InAl<sub>3</sub>SbAs<sub>3</sub> (#156), (10-10) in-plane biaxial strain of +3%, no out-of-plane cell relaxation by DD-RSH-CAM → calculated direct gap E<sub>g</sub>,dir 0.798 eV
Sr<sub>3</sub>Ga<sub>3</sub>N<sub>5</sub> (#2) by HSE06 hybrid DFT → calculated minimum direct energy gap 2.56 eV, calculated energy gap including spin-orbit interaction 2.56 eV
tetragonal CdMoO6Sr2 (I4/m) by r2SCAN+D3(BJ) → cell volume per atom 13.4 Å3/atom
La<sub>2</sub>CuMnSe<sub>5</sub> (#36) by r2SCAN meta-GGA → lanthanum 5d occupation number per atom 1.8, lanthanum 4f occupation number per atom 0.2, La 4f-band center vs. E<sub>F</sub> (occupied states) -1.81 eV, copper 3d occupation number per atom 9.6, Cu 3d-band center vs. E<sub>F</sub> (occupied states) -2.27 eV, manganese 3d occupation number per atom 5.3
MgBeSi2P4 (I-4), O on P's site by r2SCAN with HSE06 band edges → zero-phonon line for hole capture in charge state 0 1.22 eV, reorganization energy for hole capture by the q = 0 defect 0.69 eV, mean phonon energy ħω for hole capture at q = 0 25 meV, lower-bound estimate of the Huang–Rhys parameter S for hole trapping in charge state 0 27.2, classical hole capture barrier (q = 0) 0.10 eV, PL peak position for radiative hole capture by the 0 charge state 0.53 eV
La<sub>2</sub>RhSi (#11) by r2SCAN meta-GGA → density of states at the Fermi level 0.77 per eV per atom
Ca<sub>2</sub>YTaO<sub>6</sub> (#87) by r2SCAN meta-GGA → band gap pressure coefficient 6.2 meV/GPa, calculated dE_g/d ln V -0.92 eV, calculated slope of the minimum direct gap vs. ln(V/V<sub>0</sub>) -0.53 eV, K 149 GPa
CaAu<sub>2</sub>F<sub>8</sub> (#97), at a temperature of 600 K by r2SCAN meta-GGA → intragranular κ<sub>lat</sub> along the a axis (grain size 100 nm) 0.98 W m⁻¹ K⁻¹, lattice contribution to the thermal conductivity along b within one grain of size 100 nm 0.98 W m⁻¹ K⁻¹, c-axis lattice thermal conductivity of a single 100 nm grain 1.5 W m⁻¹ K⁻¹